We ran r²SCAN on MgLa2VO6 (R-3) and found that its unit-cell volume (hexagonal axes, 30 atoms) is 356.7 Å³.

We ran GGA-PBE on NbRh2 (Pnma) and found that its unit-cell volume is 183.4 Å³ and its number of atoms in the cell is 12.

When V6GeAs (Pm-3) is calculated with r²SCAN, the unit-cell volume is 105.6 Å³ and the number of formula units Z is 1.

We ran GGA-PBE on Cs2PtTe2 (Immm) and found that its unit-cell volume (Z = 2) is 396.9 Å³.

We ran PET-OMat-S (machine-learned potential) on TiPt2PdSi4 (Pm) and found that its unit-cell volume (Z = 1) is 122.9 Å³.

When Li2H4TeO6 (C2/m) is calculated with r2SCAN+rVV10, the unit-cell volume (Z = 2) is 214.0 Å³ and the volume per atom is 8.230 Å³.

When SnRe2O9 (C2/c) is calculated with r²SCAN, the unit-cell volume (48 atoms) is 761.3 Å³.

When MnS (manganese sulfide) (R-3m) is calculated with r²SCAN, the unit-cell volume (hexagonal axes, Z = 3) is 103.4 Å³ and the volume per atom is 17.23 Å³.